Calculated properties

alumina (space group No. 148) by r2SCAN meta-GGA => tensile strain at the peak stress 22 %, ideal tensile strength along c 48.8 GPa